Calculated properties

r²SCAN gives La4Co2Ni5 (P2/m, No. 10) a total magnetic moment per formula unit of 0.00 μB. r²SCAN predicts that Rh3S8 (R-3, No. 148) has a magnetic moment per formula unit of 0.00 μB. r²SCAN gives Co3Al2Si (P-3m1, No. 164) a net moment of 1.48 μB/formula unit. r²SCAN gives ScAlF6 (P312, No. 149) a total spin moment per formula unit of 0.00 μB.